Pb3HgS2Te2 in P3m1 by r2SCAN meta-GGA => mass density 6.387 g/cm3, average nearest-neighbor distance 2.825 Å, cell parameter a 4.909 Å, lattice constant c 14.22 Å, average distance from the Pb site to its 4 nearest neighbors 2.954 Å
vanadium dioxide(B) in C2/m by r2SCAN+U => mass density 4.04 g/cm3, electronic DOS g(EF) 0.25 per eV per atom; vs measured: density 4.05 g/cm³ (VO2(B))
cubic Hf3TiRu4 in Im-3m by r2SCAN meta-GGA => mass density 12.59 g/cm3, ΔE vs. competing phases 29 meV atom⁻¹, cohesive energy per atom 6.95 eV per atom, electronic DOS g(EF) 0.20 per eV per atom
tetragonal ZnGa2SnAs4 in I-4 by r2SCAN+rVV10 => mass density 5.46 g/cm3, ΔE vs. competing phases 3 meV atom⁻¹, cohesive energy per atom 3.27 eV per atom
K2MoO3(C2O4)·H2O in P21/c by r2SCAN+U+rVV10 => mass density 2.72 g/cm3
monoclinic FePt2 in C2/m by r2SCAN meta-GGA => mass density 17 g/cm3
ZrFe4Ga in F-43m by r2SCAN meta-GGA => mass density 7.74 g/cm3
monoclinic NbB3 in C2/c by r2SCAN meta-GGA => mass density 6.02 g/cm3